First-principles data

monoclinic SnIrSe in P2₁/c, at 600 K; r2SCAN; median phonon mean free path for heat conduction: 51 nm; median phonon group velocity (heat-carrying modes): 2.5 km/s; median heat-carrier lifetime: 16 ps
monoclinic YCuSe₂ in C2/m, at 300 K; r2SCAN; median phonon mean free path for heat conduction: 46 nm; median phonon group velocity (heat-carrying modes): 2.1 km/s; median heat-carrier lifetime: 16 ps
orthorhombic SrGeS₂ in Pmc2₁, at 600 K; r2SCAN; median phonon mean free path for heat conduction: 8.1 nm; median phonon group velocity (heat-carrying modes): 2.4 km/s; median heat-carrier lifetime: 2.9 ps
cubic GdPtSb in F4̄3m, at 300 K; r2SCAN; median phonon mean free path for heat conduction: 22 nm; median phonon group velocity (heat-carrying modes): 1.8 km/s; median heat-carrier lifetime: 12 ps
BaInAlTe4 in P4/nbm, at 300 K; r2SCAN+rVV10; median phonon mean free path for heat conduction: 35 nm; median phonon group velocity (heat-carrying modes): 1.4 km/s; median heat-carrier lifetime: 20 ps
orthorhombic Sr₂SnN₂ in Cmce, at 600 K; r2SCAN; median phonon mean free path for heat conduction: 17 nm; median phonon group velocity (heat-carrying modes): 2.6 km/s; median heat-carrier lifetime: 6.4 ps
Zr3Ni4Sb2As2 in I-42m, at 600 K; r2SCAN; median phonon mean free path for heat conduction: 22 nm; median phonon group velocity (heat-carrying modes): 2.8 km/s; median heat-carrier lifetime: 6.5 ps
cubic Tb₃Cu₃Sb₄ in I4̄3d, at 300 K; r2SCAN; median phonon mean free path for heat conduction: 33 nm; median phonon group velocity (heat-carrying modes): 2.2 km/s; median heat-carrier lifetime: 11 ps
triclinic BaSr₂Ge₃O₉ in P1̄, at 300 K; r2SCAN; median phonon mean free path for heat conduction: 20 nm; median phonon group velocity (heat-carrying modes): 2.3 km/s; median heat-carrier lifetime: 8.1 ps
monoclinic Sr₂HfSnO₆ in P2₁/c, at 300 K; r2SCAN; median phonon mean free path for heat conduction: 34 nm; median phonon group velocity (heat-carrying modes): 3.0 km/s; median heat-carrier lifetime: 9.1 ps
trigonal RbMgScCl₆ in P3̄1c, at 300 K; r2SCAN+rVV10; median phonon mean free path for heat conduction: 4.6 nm; median phonon group velocity (heat-carrying modes): 2.0 km/s; median heat-carrier lifetime: 2.5 ps
trigonal Ca₁₀(O₂)(PO₄)₆ in P3̄, at 300 K; r2SCAN; median phonon mean free path for heat conduction: 9.6 nm; median phonon group velocity (heat-carrying modes): 3.3 km/s; median heat-carrier lifetime: 2.3 ps